CuPt-ordered In<sub>2</sub>PAs in R3m, #160 was studied in PBEsol, where its unit cell volume (hexagonal axes) equals 319.5 Å³, its number of formula units Z equals 3 and its volume per atom equals 26.63 Å³. Ba<sub>2</sub>MgIrO<sub>6</sub> in Fm-3m, #225 was studied in r²SCAN, where its unit cell volume (40 atoms) equals 527.6 Å³. SnPb<sub>3</sub>Ge<sub>4</sub> in P-43m, #215 was studied in PBE, where its unit cell volume (8 atoms) equals 260.7 Å³. YScInN<sub>3</sub> in P3m1, #156 was studied in PBE, where its unit cell volume (6 atoms) equals 78.41 Å³. gamma-TeO2 in P212121 was studied in PBE, where its unit cell volume equals 201.8 Å³ and its number of formula units Z equals 4. face-centered cubic Re was studied in EAM (force field), where its unit cell volume (4 atoms) equals 59.17 Å³. Ca2AuGe2 in C2/m was studied in r²SCAN, where its unit cell volume equals 453.1 Å³ and its number of formula units Z equals 4. CuWO<sub>3</sub> in P4mm, #99 was studied in r²SCAN, where its unit cell volume (80 atoms) equals 1085 Å³. Sr4PBiO in I4mm was studied in optPBE-vdW, where its unit cell volume equals 417.7 Å³ and its number of formula units Z equals 2. Within MACE-MPA-0+D3(BJ) (machine-learned potential), ScAlO<sub>3</sub> in C2/m, #12 is found to have a unit cell volume of 207.7 Å³ and a number of atoms in the cell of 20. ordered NaCl<sub>0.8</sub>Br<sub>0.2</sub> in R-3m, #166 was studied in PET-OMat-S (machine-learned potential), where its unit cell volume (hexagonal axes) equals 719.1 Å³ and its number of atoms in the cell equals 30. Sc<sub>3</sub>Co<sub>2</sub>Ge<sub>3</sub> in Cmcm, #63 was studied in r²SCAN, where its unit cell volume equals 526.7 Å³ and its number of atoms in the cell equals 32. Within HSE06+D3, PbBi2Te4 in R-3m is found to have a unit cell volume (hexagonal axes, 21 atoms) of 682.7 Å³ and a volume per atom of 32.51 Å³. Within PBE, Ni<sub>2</sub>B in I4/mcm, #140 is found to have a unit cell volume of 106.1 Å³ and a number of formula units Z of 4. Within PBEsol, SrAuBiSe<sub>3</sub> in P2<sub>1</sub>/m, #11 is found to have a unit cell volume (Z = 2) of 304.6 Å³. Mg<sub>2</sub>Ga<sub>2</sub>(CN<sub>2</sub>)<sub>5</sub> in P1, #1 was studied in r²SCANh, where its unit cell volume (Z = 1) equals 251.8 Å³. ordered TiSi<sub>0.5</sub>Ge<sub>0.5</sub> in P2/m, #10 was studied in r²SCAN, where its unit cell volume (4 atoms) equals 60.80 Å³. Within MACE-MPA-0 (machine-learned potential), PtRuGeSi in Pmn21 (remark: doubtful: it relaxed to a cell whose proportions differ from the given one's by over 8%) is found to have a unit cell volume of 121.9 Å³, a number of formula units Z of 2 and a volume per atom of 15.24 Å³. Nb2Ti2GeSi in P4mm was studied in PBEsol, where its unit cell volume equals 94.09 Å³ and its number of atoms in the cell equals 6. Within PET-MAD-S 1.6 (machine-learned potential), ordered Cd<sub>0.5</sub>Hg<sub>0.5</sub>Te in Pmn2<sub>1</sub>, #31 is found to have a unit cell volume of 299.0 Å³ and a number of atoms in the cell of 8. Within LAK, AuSn in P-6m2, #187 is found to have a unit cell volume of 53.32 Å³ and a number of atoms in the cell of 2. Within r²SCAN+rVV10, O'3-NaNiO2 in C2/m is found to have a unit cell volume (Z = 2) of 77.28 Å³. SrRh<sub>2</sub>P<sub>2</sub> in I4/mmm, #139 was studied in PET-OMAD-S (machine-learned potential), where its unit cell volume (10 atoms) equals 179.1 Å³. Within PET-OMat-S (machine-learned potential), rammelsbergite (NiAs<sub>2</sub>) in Pnnm, #58 is found to have a unit cell volume (Z = 2) of 99.38 Å³. Ga<sub>4</sub>P<sub>2</sub>AsSb in I-4, #82 was studied in GFN1-xTB (tight binding), where its unit cell volume equals 388.0 Å³ and its number of atoms in the cell equals 16. Ga<sub>5</sub>AlN<sub>6</sub> in Cm, #8 was studied in PET-MAD-S 1.6 (machine-learned potential), where its unit cell volume equals 269.1 Å³ and its number of formula units Z equals 2. Within r²SCAN+rVV10, TlHoTe2 in R-3m is found to have a unit cell volume (hexagonal axes) of 406.3 Å³, a number of atoms in the cell of 12 and a volume per atom of 33.86 Å³. Within AM05, Co in Fm-3m is found to have a unit cell volume (4 atoms) of 41.29 Å³. ordered Hf<sub>0.5</sub>Zr<sub>0.5</sub>N in C2/m, #12 was studied in PBE, where its unit cell volume (16 atoms) equals 191.3 Å³. Within rigid-ion Morse (force field), Sr<sub>2</sub>ZrSnO<sub>6</sub> in P4/mmm, #123 is found to have a unit cell volume (10 atoms) of 139.5 Å³. Within PET-OMAD-S (machine-learned potential), InGa<sub>4</sub>P<sub>3</sub>As<sub>2</sub> in R3m, #160 is found to have a unit cell volume (hexagonal axes) of 665.3 Å³ and a number of formula units Z of 3. Within PBEsol, wurtzite MgS in P63mc is found to have a unit cell volume (4 atoms) of 90.08 Å³ and a volume per atom of 22.52 Å³.